{"compound": "MgAgAs", "space_group": "F-43m", "method": "DFT (PBE)", "unit cell volume [Å³]": 254.5, "number of atoms in the cell": 12, "volume per atom [Å³]": 21.21}
{"compound": "Zr5N4", "space_group": "I4/m, no. 87", "method": "MACE-MPA-0 (machine-learned potential)", "volume of the unit cell [Å³]": 245.0, "number of formula units Z": 2, "volume per atom [Å³]": 13.61}
{"compound": "GaN", "method": "SCAN", "cell volume [Å³]": 45.59, "number of atoms in the cell": 4}
{"compound": "Ge3Si", "space_group": "P3m1, no. 156", "method": "MACE-MPA-0 (machine-learned potential)", "volume of the unit cell [Å³]": 181.0, "number of formula units Z": 2}
{"compound": "Cu3PS4", "space_group": "Pm, no. 6", "method": "PET-OMAD-S (machine-learned potential)", "unit-cell volume (8 atoms) [Å³]": 136.4, "volume per atom [Å³]": 17.05}
{"compound": "Pt3Ir4Fe2", "space_group": "C2/m, no. 12", "method": "hybrid DFT (HSE06)", "remark": "not the ground state; doubtful", "volume of the unit cell [Å³]": 256.1, "number of formula units Z": 2}
{"compound": "Zr4TiC4N", "space_group": "Imm2", "method": "DFT (r2SCAN)", "volume of the unit cell [Å³]": 247.2, "number of atoms in the cell": 20}
{"compound": "NaVSi2O6", "space_group": "C2/c", "method": "vdW-DF-cx", "cell volume (Z = 4) [Å³]": 427.2}
{"compound": "CoIrNi2Si8", "space_group": "R-3m", "method": "PET-OMAD-S (machine-learned potential)", "volume of the conventional unit cell (hexagonal axes) [Å³]": 483.3, "number of atoms in the cell": 36}
{"compound": "TaSiGe2", "space_group": "P-4m2, no. 115", "method": "DFT (PBEsol)", "unit cell volume [Å³]": 92.62, "number of formula units Z": 1, "volume per atom [Å³]": 23.16}
{"compound": "Heusler GaMnCo2", "method": "PET-OMat-S (machine-learned potential)", "unit cell volume (16 atoms) [Å³]": 184.3}
{"compound": "AgBaSi3", "space_group": "I4mm, no. 107", "method": "optB88-vdW", "unit cell volume (Z = 2) [Å³]": 217.6, "volume per atom [Å³]": 21.76}
{"compound": "OsFeSi2", "space_group": "Fm-3m, no. 225", "method": "DFT (r2SCAN)", "cell volume [Å³]": 185.8, "number of formula units Z": 4}
{"compound": "AgLi4Br5", "space_group": "I4/mmm, no. 139", "method": "PET-MAD-S 1.6 (machine-learned potential)", "volume of the unit cell (20 atoms) [Å³]": 432.0}
{"compound": "Tl2As2SnS6", "space_group": "P-3, no. 147", "method": "DFT (PBE)", "conventional cell volume [Å³]": 297.3, "number of atoms in the cell": 11}
{"compound": "ordered Hg0.5Zn0.5S0.625Se0.375", "space_group": "Cm, no. 8", "method": "MACE-MPA-0 (machine-learned potential)", "cell volume V [Å³]": 792.8, "number of atoms in the cell": 32}